DFT results

r2SCAN gives Mg₃CrTa₃N₈ (R3̄m) an ab-plane hole mass of 1.2 m₀ and a m_h* along c of 4.8 m₀.